Calculated properties

| compound | space group | experiment | theory | result |
|---|---|---|---|---|
| villiaumite (sodium fluoride) | - | bulk modulus 48.5 GPa | DFT-PBEsol | K0 50 GPa |
| Li3 Na5 Nb8 O24 | No. 6 | - | DFT-r2SCAN | density 4.55 g cm⁻³; formation energy ΔEcp relative to the most competing phases 30 meV per atom; cohesive energy (E_coh) 5.98 eV/atom |